First-principles data

* Pd<sub>3</sub>Pt<sub>2</sub>NiSi<sub>3</sub> (space group Pm): MACE-MPA-0 (machine-learned potential) unit cell volume 126.1 Å³, number of atoms in the cell 9
* CsAu<sub>3</sub>Sb<sub>2</sub> (space group R-3m): r²SCAN unit cell volume (hexagonal axes, Z = 3) 731.7 Å³
* K<sub>4</sub>Mn<sub>3</sub>O<sub>4</sub>(OH)<sub>2</sub> (space group C2): r²SCAN unit cell volume (30 atoms) 467.1 Å³
* WS<sub>4</sub> (space group Ama2): r2SCAN+rVV10 unit cell volume 586.8 Å³, number of atoms in the cell 20
* CdSnO3 (space group R3c): r2SCAN+D3(BJ) unit cell volume (hexagonal axes) 368.3 Å³, number of atoms in the cell 30, volume per atom 12.28 Å³
* La<sub>2</sub>Fe<sub>2</sub>Al<sub>2</sub>C (space group C2/m): MS-PBEl unit cell volume 263.2 Å³, number of formula units Z 2
* Sc<sub>3</sub>P (space group Pnma): PET-OMat-S (machine-learned potential) unit cell volume (Z = 4) 329.7 Å³, volume per atom 20.60 Å³
* YCoP<sub>2</sub> (space group I-4m2): r²SCAN unit cell volume (Z = 2) 131.0 Å³